Calculated properties

NH4HCO2 (Pc, monoclinic), (10-2) slab by r2SCAN+rVV10 (remark: may be polar) => surface energy 0.41 J/m2